Calculated properties

Crystal & Space group & Functional & Result \\
\hline
NaMg$_{3}$CdP$_{3}$ & Pmm2, orthorhombic & DFT (PBEsol) & cell volume V (Z = 1) 178.9 Å³; volume per atom 22.36 Å³ \\
HfZr$_{2}$S$_{5}$Te & P1, triclinic & rev-vdW-DF2 & cell volume V 216.9 Å³; number of formula units Z 1 \\
C$_{5}$N$_{4}$ & I$\bar{4}$, tetragonal & r2SCAN meta-GGA & cell volume V 107.3 Å³; number of atoms in the cell 18 \\
rhombohedral BiAlO$_{3}$ & R3c, rhombohedral & MACE-MPA-0 (machine-learned potential) & cell volume V (hexagonal axes, Z = 6) 348.5 Å³ \\
SnO$_{2}$ & I$\bar{4}$2d, tetragonal & r2SCAN meta-GGA & cell volume V (12 atoms) 268.3 Å³ \\
In$_{3}$AlAs$_{4}$ & Pmm2, orthorhombic & DFT (PBE) & cell volume V 223.9 Å³; number of formula units Z 1 \\
Bi$_{3}$(TeO$_{6}$)(BO$_{3}$) & P6$_{3}$, hexagonal & r2SCAN meta-GGA & cell volume V (Z = 2) 393.7 Å³ \\
Cd$_{3}$SeTe$_{2}$ & P$\bar{3}$m1, trigonal & BLYP & cell volume V 174.9 Å³; number of formula units Z 1; volume per atom 29.16 Å³ \\
CoSbS & P213 & DFT (PBEsol) & cell volume V (Z = 4) 190.7 Å³; volume per atom 15.89 Å³ \\
Fe$_{3}$As & Pm$\bar{3}$m, cubic & SOGGA & cell volume V (4 atoms) 45.80 Å³; volume per atom 11.45 Å³ \\
InAlAsSb & R3m, rhombohedral & MACE-MPA-0 (machine-learned potential) & cell volume V (hexagonal axes) 352.0 Å³; number of atoms in the cell 12 \\
Ba$_{2}$Al$_{4}$Si$_{3}$As & P$\bar{4}$m2, tetragonal & AM05 & cell volume V 218.2 Å³; number of formula units Z 1 \\
Pt$_{3}$PdZn$_{4}$ & Pmm2, orthorhombic & SevenNet-l3i5 (machine-learned potential) & cell volume V 119.3 Å³; number of formula units Z 1 \\
ZnTiF$_{6}$ & R$\bar{3}$, rhombohedral & r2SCAN+D3(BJ) & cell volume V (hexagonal axes, Z = 3) 298.1 Å³; volume per atom 12.42 Å³ \\
BaYCuS3 & Cmcm & HISS & cell volume V (24 atoms) 553.6 Å³ \\
Pt$_{4}$AlGe$_{3}$ & Pm, monoclinic & DFT (PBEsol) & cell volume V (8 atoms) 127.4 Å³; volume per atom 15.93 Å³ \\
Sc$_{3}$Zn$_{4}$Si$_{4}$ & Immm, orthorhombic & PET-OMat-S (machine-learned potential) & cell volume V 364.1 Å³; number of formula units Z 2 \\
Cu$_{2}$ZnSnSe$_{3}$Te & Cm, monoclinic & r2SCAN meta-GGA & cell volume V (Z = 2) 391.1 Å³; volume per atom 24.44 Å³ \\
In$_{13}$P$_{11}$S$_{3}$ & P3, trigonal & r2SCAN+rVV10 & cell volume V (27 atoms) 697.4 Å³ \\
Cu$_{2}$InGaSe$_{4}$ & I$\bar{4}$, tetragonal & DFT (PBEsol) & cell volume V 387.2 Å³; number of atoms in the cell 16 \\
BeGeAs2 & P3m1 & DFT (PBEsol) & cell volume V (Z = 1) 78.66 Å³ \\
Sn$_{2}$Ge$_{2}$SeS$_{5}$ & P2$_{1}$, monoclinic & r2SCAN+rVV10 & cell volume V 500.2 Å³; number of atoms in the cell 20; volume per atom 25.01 Å³ \\
Hf$_{3}$RuRh$_{2}$ & P4/mmm, tetragonal & DFT (PBEsol) & cell volume V (Z = 1) 100.4 Å³ \\
BaAgAs & P4/nmm, tetragonal & r2SCAN meta-GGA & cell volume V 164.8 Å³; number of formula units Z 2 \\